First-principles data

r2SCAN meta-GGA gives rhombohedral Co<sub>2</sub>Sc<sub>3</sub> (R-3, rhombohedral) an E<sub>form</sub> of -0.1 eV atom⁻¹.
r2SCAN meta-GGA gives rhombohedral Au<sub>12</sub>Cu<sub>6</sub>Ge (R-3, rhombohedral) an E<sub>form</sub> of 0.0 eV atom⁻¹.
r2SCAN meta-GGA gives cubic PbK<sub>4</sub>Ge<sub>3</sub> (P-43n, cubic) an E<sub>form</sub> of -0.3 eV atom⁻¹.
BEEF-vdW gives Ni5Ge (C2/m) an E<sub>form</sub> of -0.2 eV atom⁻¹.
WC predicts that Ba2Au4Sn2SeS5Te2 (P1) (remark: doubtful: it includes the strain energy of another functional's geometry) has an E<sub>form</sub> of -0.7 eV atom⁻¹.
r2SCAN meta-GGA gives rhombohedral Th<sub>3</sub>P<sub>2</sub>N<sub>2</sub> (R-3m, rhombohedral) an E<sub>form</sub> of -1.9 eV atom⁻¹.
r2SCAN meta-GGA predicts that RhSnCl5 (P212121) has an E<sub>form</sub> of -1.0 eV atom⁻¹.
r2SCAN meta-GGA predicts that tetragonal Ga<sub>3</sub>AgPd<sub>4</sub>Ba<sub>2</sub> (P-4m2, tetragonal) has an E<sub>form</sub> of -0.6 eV atom⁻¹.